First-principles data

Crystal  Space group  System  Method  Mean distance to the closest neighbouring atom [Å]  Slab thickness between the outermost nuclei [Å]  Shortest interatomic distance [Å]
orthorhombic KNa4I5  Immm  (100) surface, 9.2 Å thin film  DFT-HSE06  3.113  7.362  3.030